Calculations on positive charge carriers (holes) in arsenopyrite-type iridium pernitride with HSE06+SOC yield a Seebeck coefficient at 900 K and a carrier concentration of 1e+18 cm⁻³ of 646 μV/K, a Seebeck coefficient at 900 K and a carrier concentration of 1e+19 cm⁻³ of 529 μV/K, a Seebeck coefficient at 900 K and a carrier concentration of 1e+20 cm⁻³ of 336 μV/K and a Seebeck coefficient at 900 K and a carrier concentration of 1e+21 cm⁻³ of 160 μV/K.

Calculations on n-type conduction in Ba2ZnSc(BO3)3 (P-1, No. 2) with r2SCAN+SOC yield a Seebeck coefficient at 900 K and a carrier concentration of 1e+18 cm⁻³ of -614 μV/K, a Seebeck coefficient at 900 K and a carrier concentration of 1e+19 cm⁻³ of -417 μV/K, a Seebeck coefficient at 900 K and a carrier concentration of 1e+20 cm⁻³ of -226 μV/K and a Seebeck coefficient at 900 K and a carrier concentration of 1e+21 cm⁻³ of -72 μV/K.

With HSE06+SOC, we obtain for positive charge carriers (holes) in anti-K2NiF4-type Ba4Bi2O a Seebeck coefficient at 900 K and a carrier concentration of 1e+18 cm⁻³ of 153 μV/K, a Seebeck coefficient at 900 K and a carrier concentration of 1e+19 cm⁻³ of 294 μV/K, a Seebeck coefficient at 900 K and a carrier concentration of 1e+20 cm⁻³ of 137 μV/K and a Seebeck coefficient at 900 K and a carrier concentration of 1e+21 cm⁻³ of 54 μV/K.

With HSE06+SOC, we obtain for n-type conduction in stannite-type Cu2HgSiTe4 a Seebeck coefficient at 900 K and a carrier concentration of 1e+18 cm⁻³ of -365 μV/K, a Seebeck coefficient at 900 K and a carrier concentration of 1e+19 cm⁻³ of -309 μV/K and a Seebeck coefficient at 900 K and a carrier concentration of 1e+20 cm⁻³ of -141 μV/K.

With r2SCAN+SOC, we obtain for electrons in Cd2ZnTe3 (Cc) a Seebeck coefficient at 900 K and a carrier concentration of 1e+18 cm⁻³ of -349 μV/K and a Seebeck coefficient at 900 K and a carrier concentration of 1e+19 cm⁻³ of -170 μV/K.

Calculations on positive charge carriers (holes) in Ca3P2 (calcium phosphide) (C2/m, No. 12) with HSE06+SOC yield a Seebeck coefficient at 900 K and a carrier concentration of 1e+18 cm⁻³ of 730 μV/K, a Seebeck coefficient at 900 K and a carrier concentration of 1e+19 cm⁻³ of 531 μV/K, a Seebeck coefficient at 900 K and a carrier concentration of 1e+20 cm⁻³ of 334 μV/K and a Seebeck coefficient at 900 K and a carrier concentration of 1e+21 cm⁻³ of 148 μV/K.

With r2SCAN+SOC, we obtain for n-type conduction in RbGeIO6 (P312, No. 149) a Seebeck coefficient at 900 K and a carrier concentration of 1e+18 cm⁻³ of -595 μV/K, a Seebeck coefficient at 900 K and a carrier concentration of 1e+19 cm⁻³ of -398 μV/K, a Seebeck coefficient at 900 K and a carrier concentration of 1e+20 cm⁻³ of -210 μV/K and a Seebeck coefficient at 900 K and a carrier concentration of 1e+21 cm⁻³ of -68 μV/K.

With r2SCAN+SOC, we obtain for holes in Sr2ZnWO6 (I4/m) a Seebeck coefficient at 900 K and a carrier concentration of 1e+18 cm⁻³ of 824 μV/K, a Seebeck coefficient at 900 K and a carrier concentration of 1e+19 cm⁻³ of 625 μV/K, a Seebeck coefficient at 900 K and a carrier concentration of 1e+20 cm⁻³ of 427 μV/K and a Seebeck coefficient at 900 K and a carrier concentration of 1e+21 cm⁻³ of 231 μV/K.

Calculations on positive charge carriers (holes) in BaCaZnTe3 (Cmcm, No. 63) with r2SCAN+SOC yield a Seebeck coefficient at 900 K and a carrier concentration of 1e+18 cm⁻³ of 626 μV/K, a Seebeck coefficient at 900 K and a carrier concentration of 1e+19 cm⁻³ of 430 μV/K, a Seebeck coefficient at 900 K and a carrier concentration of 1e+20 cm⁻³ of 242 μV/K and a Seebeck coefficient at 900 K and a carrier concentration of 1e+21 cm⁻³ of 88 μV/K.

Calculations on electrons in Ba2SiTe4 (P21/m) with HSE06+SOC yield a Seebeck coefficient at 900 K and a carrier concentration of 1e+18 cm⁻³ of -639 μV/K, a Seebeck coefficient at 900 K and a carrier concentration of 1e+19 cm⁻³ of -441 μV/K, a Seebeck coefficient at 900 K and a carrier concentration of 1e+20 cm⁻³ of -246 μV/K and a Seebeck coefficient at 900 K and a carrier concentration of 1e+21 cm⁻³ of -82 μV/K.

Calculations on electrons in RbY2CuS4 (Cmcm) with HSE06+SOC yield a Seebeck coefficient at 900 K and a carrier concentration of 1e+18 cm⁻³ of -614 μV/K, a Seebeck coefficient at 900 K and a carrier concentration of 1e+19 cm⁻³ of -417 μV/K, a Seebeck coefficient at 900 K and a carrier concentration of 1e+20 cm⁻³ of -225 μV/K and a Seebeck coefficient at 900 K and a carrier concentration of 1e+21 cm⁻³ of -67 μV/K.

Calculations on holes in AlOCl (Pmmn) with r2SCAN+SOC yield a Seebeck coefficient at 900 K and a carrier concentration of 1e+18 cm⁻³ of 824 μV/K, a Seebeck coefficient at 900 K and a carrier concentration of 1e+19 cm⁻³ of 626 μV/K, a Seebeck coefficient at 900 K and a carrier concentration of 1e+20 cm⁻³ of 429 μV/K and a Seebeck coefficient at 900 K and a carrier concentration of 1e+21 cm⁻³ of 239 μV/K.

With HSE06+SOC, we obtain for n-type conduction in SrP (P-62m, No. 189) a Seebeck coefficient at 900 K and a carrier concentration of 1e+18 cm⁻³ of -593 μV/K, a Seebeck coefficient at 900 K and a carrier concentration of 1e+19 cm⁻³ of -401 μV/K, a Seebeck coefficient at 900 K and a carrier concentration of 1e+20 cm⁻³ of -227 μV/K and a Seebeck coefficient at 900 K and a carrier concentration of 1e+21 cm⁻³ of -125 μV/K.

With HSE06+SOC, we obtain for positive charge carriers (holes) in NaAsS2 (P21/c, No. 14) a Seebeck coefficient at 900 K and a carrier concentration of 1e+18 cm⁻³ of 750 μV/K, a Seebeck coefficient at 900 K and a carrier concentration of 1e+19 cm⁻³ of 552 μV/K, a Seebeck coefficient at 900 K and a carrier concentration of 1e+20 cm⁻³ of 356 μV/K and a Seebeck coefficient at 900 K and a carrier concentration of 1e+21 cm⁻³ of 173 μV/K.

Calculations on n-type conduction in Al4CON2 (I-42m, No. 121) with HSE06+SOC yield a Seebeck coefficient at 900 K and a carrier concentration of 1e+18 cm⁻³ of -520 μV/K, a Seebeck coefficient at 900 K and a carrier concentration of 1e+19 cm⁻³ of -324 μV/K and a Seebeck coefficient at 900 K and a carrier concentration of 1e+20 cm⁻³ of -148 μV/K.

Calculations on positive charge carriers (holes) in Engel's salt (KMgH9C2O10) with r2SCAN+SOC (remark: The holes are so heavy that they may hop rather than move in bands, which the calculation assumes) yield a Seebeck coefficient at 900 K and a carrier concentration of 1e+18 cm⁻³ of 809 μV/K, a Seebeck coefficient at 900 K and a carrier concentration of 1e+19 cm⁻³ of 610 μV/K, a Seebeck coefficient at 900 K and a carrier concentration of 1e+20 cm⁻³ of 412 μV/K and a Seebeck coefficient at 900 K and a carrier concentration of 1e+21 cm⁻³ of 207 μV/K.

With r2SCAN+SOC, we obtain for n-type conduction in Ag2HgSnSe2S2 (Fmm2, No. 42) (remark: The undoped crystal's own electrons and holes change the coefficient by 10 μV/K or more up to 10¹⁸ per cm³ at 300 K, up to 10¹⁹ at 600 K and up to 10¹⁹ at 900 K, and the second set's often at heavier doping and lower temperature too. Those values hang on the gap, and on giving electrons and holes the same relaxation time. r2SCAN usually makes a gap too narrow. HSE06 gives these bands a gap of 0.59 eV) a Seebeck coefficient at 900 K and a carrier concentration of 1e+18 cm⁻³ of -55 μV/K and a Seebeck coefficient at 900 K and a carrier concentration of 1e+19 cm⁻³ of -80 μV/K.

With r2SCAN+SOC, we obtain for positive charge carriers (holes) in ordered AgGa0.5Al0.5O2 (P-3m1, No. 164) a Seebeck coefficient at 900 K and a carrier concentration of 1e+18 cm⁻³ of 863 μV/K, a Seebeck coefficient at 900 K and a carrier concentration of 1e+19 cm⁻³ of 671 μV/K, a Seebeck coefficient at 900 K and a carrier concentration of 1e+20 cm⁻³ of 472 μV/K and a Seebeck coefficient at 900 K and a carrier concentration of 1e+21 cm⁻³ of 273 μV/K.

With HSE06+SOC, we obtain for positive charge carriers (holes) in Cd3Te2S (P3m1, No. 156) a Seebeck coefficient at 900 K and a carrier concentration of 1e+18 cm⁻³ of 389 μV/K, a Seebeck coefficient at 900 K and a carrier concentration of 1e+19 cm⁻³ of 339 μV/K, a Seebeck coefficient at 900 K and a carrier concentration of 1e+20 cm⁻³ of 159 μV/K and a Seebeck coefficient at 900 K and a carrier concentration of 1e+21 cm⁻³ of 83 μV/K.

With HSE06+SOC, we obtain for n-type conduction in BiSbO3 (Pnnm, No. 58) a Seebeck coefficient at 900 K and a carrier concentration of 1e+18 cm⁻³ of -669 μV/K, a Seebeck coefficient at 900 K and a carrier concentration of 1e+19 cm⁻³ of -471 μV/K, a Seebeck coefficient at 900 K and a carrier concentration of 1e+20 cm⁻³ of -275 μV/K and a Seebeck coefficient at 900 K and a carrier concentration of 1e+21 cm⁻³ of -100 μV/K.

Calculations on electrons in Bi4SiSe7 (P-3m1) with r2SCAN+SOC (remark: The undoped crystal's own electrons and holes change the coefficient by 10 μV/K or more up to 10¹⁸ per cm³ at 300 K, up to 10¹⁹ at 600 K and up to 10²⁰ at 900 K, and the second set's often at heavier doping and lower temperature too. Those values hang on the gap, and on giving electrons and holes the same relaxation time. r2SCAN usually makes a gap too narrow. HSE06 gives these bands a gap of 0.22 eV) yield a Seebeck coefficient at 900 K and a carrier concentration of 1e+18 cm⁻³ of -89 μV/K, a Seebeck coefficient at 900 K and a carrier concentration of 1e+19 cm⁻³ of -96 μV/K and a Seebeck coefficient at 900 K and a carrier concentration of 1e+20 cm⁻³ of -117 μV/K.

Calculations on positive charge carriers (holes) in K2SrCdSb2 (Pmc21, No. 26) with r2SCAN+SOC (remark: The undoped crystal's own electrons and holes change the coefficient by 10 μV/K or more up to 10¹⁸ per cm³ at 600 K and up to 10¹⁹ at 900 K, and the second set's often at heavier doping and lower temperature too. Those values hang on the gap, and on giving electrons and holes the same relaxation time. r2SCAN usually makes a gap too narrow. HSE06 gives these bands a gap of 0.73 eV) yield a Seebeck coefficient at 900 K and a carrier concentration of 1e+18 cm⁻³ of 18 μV/K, a Seebeck coefficient at 900 K and a carrier concentration of 1e+19 cm⁻³ of 383 μV/K, a Seebeck coefficient at 900 K and a carrier concentration of 1e+20 cm⁻³ of 218 μV/K and a Seebeck coefficient at 900 K and a carrier concentration of 1e+21 cm⁻³ of 70 μV/K.

Calculations on positive charge carriers (holes) in K3LiP2O7 (C2221, No. 20) with r2SCAN+SOC (remark: The holes are so heavy that they may hop rather than move in bands, which the calculation assumes) yield a Seebeck coefficient at 900 K and a carrier concentration of 1e+18 cm⁻³ of 849 μV/K, a Seebeck coefficient at 900 K and a carrier concentration of 1e+19 cm⁻³ of 650 μV/K, a Seebeck coefficient at 900 K and a carrier concentration of 1e+20 cm⁻³ of 452 μV/K and a Seebeck coefficient at 900 K and a carrier concentration of 1e+21 cm⁻³ of 252 μV/K.

Calculations on electrons in LaInSe2 (Amm2) with HSE06+SOC yield a Seebeck coefficient at 900 K and a carrier concentration of 1e+18 cm⁻³ of 25 μV/K, a Seebeck coefficient at 900 K and a carrier concentration of 1e+19 cm⁻³ of -114 μV/K, a Seebeck coefficient at 900 K and a carrier concentration of 1e+20 cm⁻³ of -235 μV/K and a Seebeck coefficient at 900 K and a carrier concentration of 1e+21 cm⁻³ of -91 μV/K.